Computed values

Crystal & Space group & Functional & Remark & Result \\
\hline
Cs2GaIO6 & P-3m1 & r²SCAN+rVV10 & - & volume of the conventional unit cell 182.6 Å³; number of formula units Z 1 \\
Ni1 Se1 & P4/nmm, No. 129 & PBE+D3(BJ) & - & volume of the conventional unit cell (4 atoms) 66.71 Å³ \\
Hg6 S2 Se5 Zn1 & R3m, No. 160 & r2SCAN & - & volume of the conventional unit cell (hexagonal axes) 1155 Å³; number of formula units Z 3; volume per atom 27.51 Å³ \\
Mg3 Zn2 & P$\bar{3}$m1, No. 164 & PET-MAD-S 1.6 (machine-learned potential) & - & volume of the conventional unit cell 98.24 Å³; number of atoms in the cell 5 \\
Cl2 Cs2 F4 Zr1 & P4/mmm, No. 123 & r2SCAN & - & volume of the conventional unit cell 229.9 Å³; number of formula units Z 1; volume per atom 25.54 Å³ \\
fluorite-type CoSi$_{2}$ & - & SCAN & - & volume of the conventional unit cell 149.9 Å³; number of atoms in the cell 12 \\
full-Heusler Cu$_{2}$MnSn & - & r2SCAN & - & volume of the conventional unit cell 238.4 Å³; number of formula units Z 4; volume per atom 14.90 Å³ \\
Mo1 N1 Nb1 & P4/nmm, No. 129 & r²SCAN+SOC & - & volume of the conventional unit cell 74.49 Å³; number of formula units Z 2; volume per atom 12.41 Å³ \\
Se3 Sr4 & R$\bar{3}$m, No. 166 & PBEsol & - & volume of the conventional unit cell (hexagonal axes) 702.7 Å³; number of formula units Z 3 \\
Ga1 Pt4 Sn5 Y4 & P1, No. 1 & PBEsol & - & volume of the conventional unit cell 298.1 Å³; number of atoms in the cell 14; volume per atom 21.29 Å³ \\
Na4 S1 Sb4 Se7 & R3m, No. 160 & PET-OMat-S (machine-learned potential) & - & volume of the conventional unit cell (hexagonal axes) 1252 Å³; number of atoms in the cell 48; volume per atom 26.09 Å³ \\
Au3 Bi3 In2 Sn1 & P3m1, No. 156 & PBE & - & volume of the conventional unit cell (Z = 1) 247.4 Å³ \\
C1 Mo1 Ti1 & I$\bar{4}$m2, No. 119 & SevenNet-0 (machine-learned potential) & - & volume of the conventional unit cell 153.5 Å³; number of atoms in the cell 12; volume per atom 12.79 Å³ \\
Al4 Ga1 P5 & Cm, No. 8 & GFN1-xTB (tight binding) & - & volume of the conventional unit cell 433.6 Å³; number of formula units Z 2 \\
As1 Cd1 Cl1 Si1 & P3m1, No. 156 & rev-vdW-DF2 & - & volume of the conventional unit cell (Z = 2) 204.9 Å³; volume per atom 25.61 Å³ \\
BaScTe3 & C2/m & r2SCAN & doubtful: it relaxed to a cell whose proportions differ from the given one's by over 8% & volume of the conventional unit cell (Z = 4) 766.7 Å³ \\
tetragonal barium tetrafluorostannate & - & HSE06+D3 & - & volume of the conventional unit cell 201.8 Å³; number of atoms in the cell 12; volume per atom 16.82 Å³ \\
B2SbAs & I-42d & HSE06+D3 & - & volume of the conventional unit cell 241.4 Å³; number of formula units Z 4; volume per atom 15.09 Å³ \\
Ta5Nb & R-3m & MACE-MPA-0 (machine-learned potential) & - & volume of the conventional unit cell (hexagonal axes, Z = 3) 338.0 Å³; volume per atom 18.78 Å³ \\
skutterudite NiAs$_{3}$ & - & r²SCAN+rVV10 & - & volume of the conventional unit cell 572.8 Å³; number of atoms in the cell 32; volume per atom 17.90 Å³ \\
Pb2 S1 Se1 & R$\bar{3}$m, No. 166 & PBE & - & volume of the conventional unit cell (hexagonal axes) 342.6 Å³; number of atoms in the cell 12 \\
Bi2 Cd1 Se2 Te2 & C2, No. 5 & PBEsol & - & volume of the conventional unit cell (14 atoms) 421.4 Å³ \\
Li2KInCl6 & R-3 & r2SCAN & - & volume of the conventional unit cell (hexagonal axes) 797.0 Å³; number of atoms in the cell 30 \\
C2 Nb3 P1 & P6$_{3}$/mmc, No. 194 & HSE06 & - & volume of the conventional unit cell (Z = 2) 149.9 Å³ \\
Br2 Cd2 Se1 & R$\bar{3}$m, No. 166 & r²SCAN+rVV10 & - & volume of the conventional unit cell (hexagonal axes, 15 atoms) 393.3 Å³; volume per atom 26.22 Å³ \\
Ag1 Na3 O2 & R$\bar{3}$m, No. 166 & MACE-MPA-0 (machine-learned potential) & - & volume of the conventional unit cell (hexagonal axes, 18 atoms) 371.3 Å³ \\
Ga1 La1 Pd3 & Imma, No. 74 & r2SCAN & - & volume of the conventional unit cell (20 atoms) 401.0 Å³ \\
Al1 Co1 Ru1 Ta1 & P4mm, No. 99 & PBE & - & volume of the conventional unit cell (4 atoms) 56.42 Å³; volume per atom 14.11 Å³ \\
Ca2Ge2Te3Se & Pm & PBEsol & - & volume of the conventional unit cell 220.2 Å³; number of formula units Z 1 \\
NbSnTe4 & P-3m1 & PBE+D3(BJ) & - & volume of the conventional unit cell (12 atoms) 330.6 Å³; volume per atom 27.55 Å³ \\
Al1 Cu1 Ni3 Ti1 & Amm2, No. 38 & MACE-MPA-0 (machine-learned potential) & - & volume of the conventional unit cell 146.7 Å³; number of atoms in the cell 12; volume per atom 12.23 Å³ \\
As3 In5 P2 & I$\bar{4}$m2, No. 119 & r²SCAN+D3(BJ) & - & volume of the conventional unit cell 539.7 Å³; number of formula units Z 2; volume per atom 26.99 Å³ \\